Calculated properties

Within DFT (r2SCAN), Ca2AlSnSi2O9F [P1] is found to have a formation enthalpy of -3.1 eV per atom.
NiCoTi₆ [P6̄m2] was studied in SCAN (remark: doubtful: it includes the strain energy of another functional's geometry), where its formation enthalpy equals 0.0 eV per atom.
Pb₄Te₂Br₃Cl [Cm] was studied in rVV10, where its formation enthalpy equals -0.9 eV per atom.
GaTa₃C [Cmcm] was studied in DFT (r2SCAN), where its formation enthalpy equals -0.6 eV per atom.
Within DFT (r2SCAN), Ta₂BaRb₂O₇ [I4/mmm] is found to have a formation enthalpy of -3.0 eV per atom.
ZrCeSrBaO₆ [P1̄] was studied in DFT (r2SCAN), where its formation enthalpy equals -3.5 eV per atom.
IrLaGe₂Si [I4mm] was studied in DFT (r2SCAN), where its formation enthalpy equals -0.8 eV per atom.
Within DFT (r2SCAN), Rh₄Zr₃Hf [P4/mmm] is found to have a formation enthalpy of -0.8 eV per atom.
WBi₆O₁₂ [R3̄] was studied in hybrid DFT (HSE06), where its formation enthalpy equals -1.4 eV per atom.
Rb3As2Br9 [P-3m1] was studied in r²SCAN+rVV10, where its formation enthalpy equals -1.2 eV per atom.
Within DFT (r2SCAN), Ag₄Hf₃ [I4/mmm] is found to have a formation enthalpy of -0.1 eV per atom.
Within r²SCAN+SOC, GaZn₈Ag₄ [Pmm2] is found to have a formation enthalpy of 0.0 eV per atom.